DFT results

BiPtTe in P3m1, (0001) surface
functional: RPBE
RPBE ΔE$_{ads}$(*C): 4.86 eV
RPBE adsorption energy of CH$_3$: 1.26 eV
difference in adsorption energy (C minus CH$_3$) calculated with the RPBE functional: 3.60 eV